First-principles data

AgY₂Sc in P4/mmm; r2SCAN meta-GGA; volumetric mass density: 5.159 g/cm^3; nearest-neighbor distance averaged over all atoms: 3.216 angstrom; a: 3.537 angstrom; c: 8.508 angstrom; average of the 12 shortest interatomic distances from the Ag site: 3.275 angstrom
GaAs3Se2 in Pm; r2SCAN meta-GGA; calculated band gap: 0.00 eV
(101) Sn₄SbAs₂ surface in I4̄2m, 10.5 Å slab; r2SCAN meta-GGA; calculated band gap: 0.00 eV
Sc₄P₃Se in Pm3̄m; SevenNet-l3i5 (machine-learned potential); cell volume per atom: 19.2 Å³/atom